## Br5Cs2IMo (I4mm), biaxially strained by -2.25% in the (001) plane
r²SCAN results
computed band-gap energy: 0.00 eV

## 4H-SZn (P63mc), S_Zn, 2b site (1/3, 2/3, 0.25), under the growth conditions most favorable for the defect
r2SCAN with HSE06 band edges results
midgap formation energy: 2.39 eV

## Cd4Zn2STe5 (P3m1)
Stillinger-Weber (force field) results
remark: without LO-TO splitting
highest-frequency Γ mode without LO–TO splitting: 354 cm^-1

## NdRhSi2 (Cmcm)
r²SCAN results
σ_abs/V for a small spherical nanoparticle in water at λ = 400–700 nm: 19 μm²/μm³
σ_abs/V for a small spherical nanoparticle in water at λ = 700–1350 nm: 7.9 μm²/μm³

## Ag2Au5La4 (P2/m)
r²SCAN results
heat of formation: -0.69 eV atom⁻¹

## GeS2 (P42/nmc), N_S
the study of a defect (r2SCAN+rVV10, against HSE06's band edges, with one trapped carrier's self-interaction removed) results
defect formation energy E_f (EF at midgap, most favorable chemical potentials): 2.63 eV

## fluorite-type Al2Pt (Fm-3m), Pd_Al, 1 out of 16
HSE12 results
density of states N(E) averaged over approximately EF ± 0.4 eV: 0.322 states/eV per atom

## ZrMn2 (P63/mmc)
r²SCAN results
maximum local spin magnetic moment μ_spin within a sphere: 3.40 μB
energy of the lowest competing magnetic order relative to the lowest altermagnetic order: -72 meV per magnetic atom